[DFT-r2SCAN] GaNiFe (space group No. 156): Fe-3d N(EF) per eV per Fe atom = 0.48, Ni-3d N(EF) per eV per Ni atom = 0.62, Ga-4s N(EF) per eV per Ga atom = 0.044, Ga-4p N(EF) per eV per Ga atom = 0.22
[r2SCAN+U+rVV10] VO(H₂PO₂)₂·H₂O (space group No. 15): spontaneous magnetization = 0.078 T
[r2SCAN+rVV10 shifted to the HSE06 gap] Pb₂BaO₂Te (space group No. 11): n∞ = 2.66, ε∞ = 7.09, refractive index n (λ = 589 nm) = 3.05, static electronic birefringence = 0.257, refractive-index anisotropy at 589 nm = 0.535, photon energy at which the direct absorption coefficient reaches 1 μm⁻¹ = 2.37 eV
[r2SCAN+rVV10] KTl2TaSe4 (space group I-42m): electron DOS mass mde = 2.6 m_e, conduction band effective density of states Nc at 300 K = 1.1e+20 cm⁻³, E_CB2 − E_CB1 = 0.01 eV, effective mass (holes) = 0.63 m_e, hole density-of-states effective mass = 1.4 m_e, effective DOS Nv (T = 300 K) = 4.2e+19 cm⁻³